rhombohedral MoLu6O12
functional: MACE-MPA-0+D3(BJ) (machine-learned potential)
unit-cell volume (hexagonal axes): 721.1 Å³
number of atoms in the cell: 57
volume per atom: 12.65 Å³

cubic BaSnO3 in Pm-3m
functional: DFT-PBEsol
unit-cell volume: 70.19 Å³
number of formula units Z: 1
volume per atom: 14.04 Å³

S13Cl9As in R3, rhombohedral
functional: r²SCAN+D4
unit-cell volume (hexagonal axes): 1864 Å³
number of formula units Z: 3
volume per atom: 27.01 Å³

Mn4NaP3 in P4/mmm, tetragonal
functional: DFT-r2SCAN
unit-cell volume (8 atoms): 148.1 Å³

Cd6Se5Te in Cm, monoclinic
functional: bond-order (force field)
unit-cell volume: 684.9 Å³
number of formula units Z: 2
volume per atom: 28.54 Å³

PdIr2Zr in P4/mmm, tetragonal
functional: DFT-PBEsol
unit-cell volume: 61.31 Å³
number of formula units Z: 1
volume per atom: 15.33 Å³

Fe2CoNi8 in C2/m
functional: DFT-r2SCAN
unit-cell volume (22 atoms): 236.7 Å³

AlGaP2 in R3m, rhombohedral
functional: DFT-PBE
unit-cell volume (hexagonal axes): 250.3 Å³
number of formula units Z: 3

pyrite-type FeTe2
functional: DFT-PBE
unit-cell volume (12 atoms): 247.4 Å³

NiCuAl2 in P4/mmm
functional: DFT-PBEsol
unit-cell volume (4 atoms): 49.11 Å³

PtWTiSi3 in Amm2, orthorhombic
functional: DFT-PBEsol
unit-cell volume: 171.1 Å³
number of atoms in the cell: 12

CrB-type YGe
functional: SG4
unit-cell volume (8 atoms): 176.0 Å³

CuAuSrGe2 in I-4m2, tetragonal
functional: PET-OMAD-S (machine-learned potential)
unit-cell volume (Z = 2): 195.1 Å³

ZrAsSe in P4/nmm, tetragonal
functional: DFT-r2SCAN
unit-cell volume (6 atoms): 119.2 Å³

ordered Hf0.5Zr0.5O2 in P-4m2, tetragonal
functional: PET-MAD-S 1.6 (machine-learned potential)
unit-cell volume: 67.25 Å³
number of atoms in the cell: 6
volume per atom: 11.21 Å³

MgMnVP2O8F2 in P-1, triclinic
functional: r²SCAN+U
unit-cell volume: 177.8 Å³
number of atoms in the cell: 15
volume per atom: 11.85 Å³